DFT results

compound; space group; method; result
CdS; P-6m2; PBE+D3(BJ); "unit-cell volume 41.21 Å³; number of atoms in the cell 2"
BaCu2O2; I41/amd; r2SCAN meta-GGA; cell volume V (20 atoms) 329.4 Å³
GeBi2Sb2Te7; P3m1; rev-vdW-DF2; "unit cell volume (Z = 1) 390.0 Å³; volume per atom 32.50 Å³"
HfTiCu; I4mm; r2SCAN+rVV10; "unit cell volume 100.0 Å³; number of atoms in the cell 6"
Ta2CS; Amm2; DFT (PBEsol); "volume of the unit cell 341.0 Å³; number of formula units Z 6"
LiNbIrAl; F-43m; r2SCAN+SOC; unit cell volume (Z = 4) 231.3 Å³
RhCu3; C2/m; r2SCAN meta-GGA; "conventional cell volume 97.36 Å³; number of atoms in the cell 8; volume per atom 12.17 Å³"
SiC; R-3m; DFT-LDA; unit cell volume (hexagonal axes, Z = 6) 129.0 Å³
AlB7P8; P3m1; r2SCAN meta-GGA; "unit cell volume (Z = 1) 203.2 Å³; volume per atom 12.70 Å³"
Ga6PAs2Sb3; Pm; PET-OMat-S (machine-learned potential); unit cell volume (12 atoms) 316.1 Å³
Ba2GaAl; R3m; DFT-LDA; "unit cell volume (hexagonal axes) 443.1 Å³; number of formula units Z 3"
face-centered cubic Au; -; DFT (PBEsol); "volume of the unit cell (4 atoms) 69.01 Å³; volume per atom 17.25 Å³"
PbSnTe2; P4/mmm; GAM; "unit-cell volume 150.3 Å³; number of formula units Z 1"
La2Ni3Rh; R-3m; r2SCAN meta-GGA; "unit cell volume (hexagonal axes, Z = 3) 302.8 Å³; volume per atom 16.82 Å³"
anti-NiAs-type NbN; -; DFT (PBEsol); "volume of the conventional unit cell 41.78 Å³; number of formula units Z 2; volume per atom 10.44 Å³"
Mg2Si2As3P; C2; DFT (PBEsol); "unit-cell volume 361.8 Å³; number of formula units Z 2"
MoNiP8; P-31c; r2SCAN meta-GGA; unit-cell volume (20 atoms) 295.0 Å³
Al3NO3; R-3m; DFT (PBEsol); "unit cell volume (hexagonal axes) 385.3 Å³; number of atoms in the cell 42"
Sr2BiTaO6; P21; r2SCAN meta-GGA; cell volume V (Z = 2) 298.8 Å³
K2Na2SiO4; C2/m; r2SCAN+D3(BJ); "unit cell volume 238.3 Å³; number of atoms in the cell 18"
K4Ra2SnAs4; P61; r2SCAN+rVV10; "cell volume V 2356 Å³; number of formula units Z 6"
tetragonal Sr2MgMoO6; -; r2SCAN meta-GGA; unit cell volume (20 atoms) 245.4 Å³
AgAlSiO4; I-4; HSEsol; "cell volume (Z = 2) 186.0 Å³; volume per atom 13.29 Å³"
ordered LaIn0.5Ga1.5Al2; Amm2; MACE-MPA-0 (machine-learned potential); "volume of the unit cell (20 atoms) 428.2 Å³; volume per atom 21.41 Å³"